DFT results

| Compound | Space group | Theory | Result |
|---|---|---|---|
| Mo (110) in contact with VB (101) | - | r2SCAN+rVV10 | work of separation 4.75 J/m²; work of adhesion (limited to the metal's work of cohesion) 4.75 J/m²; Young contact angle θY 66 deg; separation between the metal and substrate slabs 1.76 Å |
| sodium plutonium chloride (NaPuCl4) | P4/mmm | r2SCAN+U | formation energy -2.31 eV atom⁻¹ |